Computed values

[r²SCAN] Eu3CdO (Pm-3m): elongation of the Wulff shape = 1, flatness of the Wulff polyhedron = 1, Wulff area fraction of the main facet family = 46 %, mean surface energy of the equilibrium morphology = 0.674 J m-2, formation energy of a 5 nm nanoparticle = -1.232 eV atom⁻¹, particle sphericity from the Wulff construction = 0.95
[r²SCAN] Sr2BiV3O11 (P-1): computed band-gap energy = 3.0 eV
[r²SCAN] antiperovskite Mg3BiN: volume = 17 A^3/atom
[r²SCAN+rVV10] BaSrSb2 (P-62m): electric field gradient V_zz at Ba = -3.13 ×10²¹ V/m², EFG asymmetry parameter η at the Ba site = 0.24, magnitude of e²qQ/h at the Ba site = 17.9 MHz, position of the highest-frequency peak in the barium NQR spectrum = 9.02 MHz, electric field gradient V_zz at Sr = -1.59 ×10²¹ V/m², EFG asymmetry parameter η at the Sr site = 0.12
[r²SCAN] Mg3Ru3Ga2B (P-62m), neutral Mg antisite on the Ru site (Mg_Ru), calculated in a cell of 27 atoms: maximum change in position of a host atom = 0.189 Å
[r²SCAN+U] Sr2CrHfO6 (I4/m): formation energy from the elements = -3.2 eV atom⁻¹
[r²SCAN+rVV10 shifted to the HSE06 gap] KCuTe (P6_3/mmc): computed absorption edge offset above E_g = 0.02 eV, direct-transition absorption onset at α = 10 × 10⁴ cm⁻¹ = 2.37 eV, direct optical absorption coefficient α at λ = 589 nm = 4.3 per μm, maximum theoretical PV efficiency for a 0.5-micrometer-thick absorber (direct absorption only) = 26.8 %
[r²SCAN with HSE06 band edges] Be2Sn2As3P (C2), Sb dopant on a Sn site (Sb_Sn): E(+/0) - E_VBM = 0.96 eV, E_CBM - E(+/0) = 0.41 eV
[HSE] Ir2Zn2B (P4/mbm), (100) surface, 8.5 Å thick film: computed band-gap energy = 0.0 eV
[PET-OMat-S+D3(BJ) (machine-learned potential)] ZrMo2O8 (C2/m): lowest optical-branch frequency at the BZ center (negative for an imaginary mode) = 71.43 cm-1
[r²SCAN] V3Al (Pm-3n): plasma frequency = 2.62 eV, root-mean-square Fermi velocity = 2.02 ×10⁵ m/s, resistivity–mean free path product (ρλ) = 16.4 ×10⁻¹⁶ Ω m²
[HSE] PdAl4Si (I4_1/amd), (110) surface, 4.2 Å thick film (remark: doubtful: it includes the strain energy of another functional's geometry): E_surf = 1.2 J m-2
[HISS] WMo2Te6 (C2/m), -1.2% biaxial strain in the (001) plane: computed band-gap energy = 0.0 eV
[rev-vdW-DF2] PdSe2Br6 (P-1), pressure: 4 GPa: volume = 26 A^3/atom
[r²SCAN] Nb2Pd9Al (P4/mmm): density of states at the Fermi level = 0.69 per eV per atom
[r²SCAN] La2Sc2Si2N (I4/mmm): per-atom electron population of the occupied La(5d) states = 2.1, E_F-referenced center of mass of the occupied La 5d partial DOS = -2.10 eV, per-atom electron population of the occupied La(4f) states = 0.1, E_F-referenced center of mass of the occupied La 4f partial DOS = -1.76 eV, per-atom electron population of the occupied Sc(3d) states = 1.6, E_F-referenced center of mass of the occupied Sc 3d partial DOS = -2.67 eV
[HSE] Rb2IrH7 (C2/c): computed E_g (direct) = 5.31 eV, computed band gap with SOC = 5.10 eV, computed minimum vertical band gap in the presence of SOC = 5.12 eV
[MACE-MPA-0 (machine-learned potential)] Fe2PdMn6 (C2/m), +1.6% biaxial strain in the (001) plane (remark: not the ground state): volume = 12 A^3/atom
[r²SCAN] CaLaCu4 (Immm): plasma frequency = 4.4 eV, rms Fermi velocity = 0.49 ×10⁶ m/s, N(E_F) for both spins = 0.62 per eV per atom, electron-phonon coupling strength = 0.46, transport e-ph coupling strength (λ_tr) = 0.45, λ_tr-weighted median phonon energy = 10 meV
[WC] FeTaF6 (Fm-3m), +2% uniaxial strain along [001]: density of states N(E) averaged over approximately E_F ± 0.2 eV = 0.598 states/eV per atom, spin polarisation near the Fermi level = -100 %, largest on-site spin moment = 3.177 μ_B
[HSE] SnSi3CGe3 (Amm2), (010) surface, 8.2 Å thick film: density of states N(E) averaged over approximately E_F ± 0.2 eV = 0.297 states/eV per atom
[GGA-PBE] Ga2SnGeS6 (Fdd2): formation energy from the elements = -0.5 eV atom⁻¹
[r²SCAN] L12-ordered CoPd3: Co 3d contribution to N(E_F) in states per eV per Co atom = 0.64, Pd 4d contribution to N(E_F) in states per eV per Pd atom = 0.76
[PBEsol-1/2] CsErZnTe3 (Cmcm), on the r2SCAN+rVV10 structure (remark: 4f levels left out): computed E_g (direct) = 2.52 eV; vs observed: band gap = 2.12 eV (approximate value)
[r²SCAN+rVV10] Fm-3m Cu (111) deposited on Fm-3m HgF2 (111) (remark: this method failed a lab check: work of separation): work of separation (WoS) = 1.81 J m-2
[r²SCAN+rVV10] La2NTe (P4/nmm): rigidity modulus = 29.0 GPa, Young modulus = 75.7 GPa, Poisson's ratio ν = 0.30, crystallographic density D_x = 6.61 g/cm³, bulk modulus B = 63.8 GPa, universal anisotropy index A^U = 2.2
[r²SCAN+rVV10 with HSE06 band edges] P2/c MgWO4 (110)/I4_1/amd CaCrO4 (101) interface: barrier height for holes going from MgWO4 to CaCrO4 = 0.929 eV, barrier height for electrons going from CaCrO4 to MgWO4 = 2.18 eV
[r²SCAN+rVV10] Pb2Se5 (P2_12_12), (701) surface: E_surf = 0.4 J m-2
[r²SCAN] Rh5Zn2InB2 (P4/mbm): shortest Rh–B distance = 2.11 Å, shortest Rh–In distance = 2.66 Å, shortest Zn–B distance = 2.67 Å
[r²SCAN + SOC] anti-K2NiF4-type Ca4Bi2O, holes (remark: The undoped crystal's own electrons and holes change the coefficient by 10 μV/K or more up to 10¹⁸ per cm³ at 900 K, and the second set's often at heavier doping and lower temperature too. Those values hang on the gap, and on giving electrons and holes the same relaxation time. r2SCAN usually makes a gap too narrow. HSE06 gives these bands a gap of 0.87 eV): S (900 K, doping 1e+18 cm⁻³) = 348 uV/K, S (900 K, doping 1e+19 cm⁻³) = 339 uV/K, S (900 K, doping 1e+20 cm⁻³) = 163 uV/K
[r²SCAN] SrPd5Sb3 (Cmcm): DOS at E_F with SOC = 0.40 per eV per atom
[r²SCAN with HSE06 band edges] La3CuSiS7 (P6_3), Mg dopant on a Cu site (Mg_Cu), under the most favorable growth conditions for the defect: ΔH_f (E_F = E_VBM + E_g/2) = 0.23 eV